Simulation summary

tetragonal aluminum nitride in P4_2/mnm, No. 136, +3% uniaxial strain along [110], other dimensions held by HSE06+BSE => refractive index at 589 nm with excitons 2.193; vs lab value: unstrained AlN (P63mc): refractive index = 2.043 (extrapolated to infinite wavelength)